DFT results

With GGA-PBEsol, we obtain for Sc2Au (space group Pnma) a volume of the unit cell (12 atoms) of 247.9 Å³ and a volume per atom of 20.66 Å³.
With r2SCAN+rVV10, we obtain for Ca$_{6}$PoSe$_{5}$ (space group C2/m) a volume of the unit cell (Z = 2) of 651.6 Å³.
Calculations on BaSr$_{3}$Ti$_{4}$O$_{12}$ (space group P4/mmm) with rigid-ion Morse (force field) yield a volume of the unit cell (20 atoms) of 245.2 Å³.
Calculations on Al2PAs (space group P21/m) with PET-OMAD-S (machine-learned potential) yield a volume of the unit cell (8 atoms) of 178.9 Å³.
Calculations on ZrTiSe3Te (space group Pm) with r2SCAN+D3(BJ) yield a volume of the unit cell (6 atoms) of 150.7 Å³.
With r²SCAN, we obtain for KInO$_{2}$ (space group R-3m) a volume of the unit cell (hexagonal axes) of 173.6 Å³ and a number of atoms in the cell of 12.
With GGA-PBEsol, we obtain for MoCo$_{9}$ (space group P-6m2) a volume of the unit cell (Z = 1) of 109.4 Å³ and a volume per atom of 10.94 Å³.
Calculations on thallium bismuth ditelluride (space group R-3m) with AM05 yield a volume of the unit cell (hexagonal axes, 12 atoms) of 412.7 Å³.
Calculations on W$_{3}$MoS$_{4}$Se$_{4}$ (space group Cm) with GFN1-xTB (tight binding) yield a volume of the unit cell (24 atoms) of 432.9 Å³.
Calculations on BiUO$_{4}$ (space group R-3m) with r²SCAN yield a volume of the unit cell (hexagonal axes, Z = 3) of 245.2 Å³.
With MACE-MPA-0 (machine-learned potential), we obtain for Sr$_{4}$HfZrTi$_{2}$O$_{12}$ (space group Pmm2) a volume of the unit cell of 272.5 Å³, a number of atoms in the cell of 20 and a volume per atom of 13.62 Å³.
Calculations on AgNbO2S (space group Ima2) with SevenNet-l3i5 (machine-learned potential) yield a volume of the unit cell (20 atoms) of 335.6 Å³.
Calculations on RaErAuSe$_{3}$ (space group Cmcm) with r2SCAN+rVV10 yield a volume of the unit cell of 645.6 Å³, a number of atoms in the cell of 24 and a volume per atom of 26.90 Å³.
With GGA-PBEsol, we obtain for LiMgHfPd (space group P4/nmm) a volume of the unit cell (8 atoms) of 148.1 Å³.
Calculations on AuRhSe$_{2}$ (space group P6$_{3}$/mmc) with LDA yield a volume of the unit cell of 167.6 Å³, a number of formula units Z of 2 and a volume per atom of 20.95 Å³.
Calculations on BaSr2Hf2O7 (space group I4/mmm) with GGA-PBE yield a volume of the unit cell (24 atoms) of 367.9 Å³.